Mn2F7 [P-1, triclinic]; r2SCAN+U+rVV10; elastic shear modulus 9.5 GPa; Young's modulus E 25.1 GPa; Poisson's ratio 0.32; volumetric mass density 3.40 g/cc; bulk modulus −V(∂P/∂V) 20.1 GPa; elastic anisotropy (universal index) 2.7
AuPd9Ta2 [P4/mmm, tetragonal]; r2SCAN meta-GGA; elastic shear modulus 83.1 GPa; Young's modulus E 219 GPa; Poisson's ratio 0.32; volumetric mass density 13.7 g/cc; bulk modulus −V(∂P/∂V) 201 GPa; elastic anisotropy (universal index) 0.31
In3Tl3Se2S4 [C2/m, monoclinic]; r2SCAN meta-GGA; elastic shear modulus 24 GPa; Young's modulus E 62 GPa
BaPd4B [P6/mmm]; r2SCAN meta-GGA; elastic shear modulus 45.9 GPa; Young's modulus E 122 GPa; Poisson's ratio 0.33; volumetric mass density 9.17 g/cc; bulk modulus −V(∂P/∂V) 116 GPa; elastic anisotropy (universal index) 0.19